Simulation summary

Formula  Symmetry  System  Functional  Remark  Result  expt.
Sc$_{4}$Ru$_{3}$In  P4/mmm, No. 123  -  LDA  -  calculated band gap 0.00 eV  -
GeO$_{2}$  Cc, No. 9  -  r2SCAN  elastically unstable  elastic constant (C46) -8.8 GPa  -
K2TlGa3F12  R-3m  -  r2SCAN  -  nearest neighbours (Ga–F) 1.82 Å; nearest neighbours (K–F) 2.61 Å; nearest neighbours (Tl–F) 2.76 Å  -
rocksalt RbI  -  mobile holes (h⁺)  r2SCAN + spin-orbit coupling  -  Seebeck coefficient at 600 K (doping 1e+18 per cm³) 728 μV/K; Seebeck coefficient at 600 K (doping 1e+19 per cm³) 530 μV/K; Seebeck coefficient at 600 K (doping 1e+20 per cm³) 334 μV/K; Seebeck coefficient at 600 K (doping 1e+21 per cm³) 157 μV/K  -
Mn$_{2}$NbTe$_{3}$  P2$_{1}$/m, No. 11  -  HSE06  -  calculated least direct gap 1.32 eV  -
ZrSn  Fm$\bar{3}$m, No. 225  -  r2SCAN  -  net magnetic moment 0.00 μB/atom  -
La$_{4}$Pd$_{10}$In$_{21}$ (40$\bar{1}$)  C2/m, No. 12  In-terminated, with LaIn beneath  r2SCAN  -  work function 3.61 eV  -
Ba$_{10}$CuRu$_{4}$O$_{20}$  I4/m, No. 87  -  r2SCAN  -  net magnetic moment 0.31 μB/atom  -
Sc$_{5}$Al$_{2}$Te$_{2}$  Cmce, No. 64  -  r2SCAN  -  formation energy -0.84 eV/atom  -
MnAlW2O8  Pc  -  r2SCAN+U  -  log moment slope with log volume 0.16; hydrostatic bulk modulus 185 GPa  -
Pd5SnP  P4/mmm  -  PBEsol + spin-orbit coupling  -  electron phonon coupling lambda 0.32; three lowest branches share of lambda 37 %; superconducting temperature 0.00 K; superconducting temperature anisotropic 0.00 K; Sommerfeld coefficient with phonon enhancement 9.0 mJ/(K² mol of formula units); states of both spins at Fermi level 0.41 per eV per atom  -
NbV$_{3}$Se$_{2}$S$_{6}$  Pmm2, No. 25  -  r2SCAN+rVV10  -  bulk over shear modulus 1.75; longitudinal sound speed 4.34 km/s; transverse sound speed 2.47 km/s; mean sound speed 2.75 km/s; Debye temperature 306 K; minimum lattice thermal conductivity 0.72 W/(m K)  -
C$_{3}$H$_{3}$LiMnO$_{6}$  P2$_{1}$3, No. 198  -  r2SCAN+U+rVV10 and HSE06  signs depend on the cell's orientation  piezoelectric strain coefficient (d14) 13.2 pC/N  -
Cs$_{2}$LiMo$_{3}$F$_{12}$  R$\bar{3}$m, No. 166  -  HSE06  -  sizes of the largest moments within atomic spheres (Mo) 1.68 μB  -
Ca3Al2O6  I4/mmm  interstitial Ca  r2SCAN with HSE06 band edges  further charges may be stable  zero phonon line (hole capture at charge +1) 3.31 eV; relaxation energy (hole capture at charge +1) 1.37 eV; mean phonon energy (hole capture at charge +1) 72 meV; lower bound on the Huang Rhys factor (hole capture at charge +1) 19.1; classical barrier to nonradiative capture (hole capture at charge +1) 0.69 eV; emission peak if radiative (hole capture at charge +1) 1.94 eV  -
Ba$_{2}$AgAu$_{3}$  Fmmm, No. 69  -  r2SCAN  -  calculated band gap with spin-orbit coupling 0.00 eV  -
NiZnAl$_{4}$ (001)  I4/mcm, No. 140  NSP calculation  r2SCAN  -  work function 4.29 eV  -
KIrO$_{3}$  Pn$\bar{3}$, No. 201  -  r2SCAN  -  mean Bader charge (K) 0.87 e; mean Bader charge (Ir) 2.05 e; mean Bader charge (O) -0.97 e  -
PbBi$_{7}$O$_{8}$Cl$_{8}$  P4mm, No. 99  NSP calculation  HSE06+D3  -  density 7.93 g/cm³  -
HfTiPt$_{4}$Zn$_{2}$  P4/mmm, No. 123  -  r2SCAN  -  volume 15.3 Å³/atom  -
Cu2S  P43212  -  r2SCAN  -  formation energy -0.20 eV/atom  Cu2S (phase not stated): formation enthalpy = -83.43 kJ/mol (298 K)
Ca$_{2}$PdPt$_{3}$  R$\bar{3}$m, No. 166  -  r2SCAN  -  calculated band gap with spin-orbit coupling 0.00 eV  -
amorphous In$_{0.1429}$Ga$_{0.1429}$Zn$_{0.1429}$O$_{0.5714}$  -  oxygen self-interstitial, site-averaged  r2SCAN  the same calculation in HSE06 failed its lab check; a learned potential made the glass  transition level above valence band (+1/0) 0.13 eV; transition level above valence band (0/-1) 0.91 eV; transition level above valence band (-1/-2) 0.63 eV; transition level above valence band (0/-2) 0.77 eV  -
Cs$_{3}$RbCd$_{2}$Ge$_{2}$  Pm, No. 6  -  r2SCAN  -  electron mass (at 8° from [10−1]) 0.48 m_e; electron mass (along b) 0.51 m_e; electron mass (at 6° from [101]) 0.75 m_e  -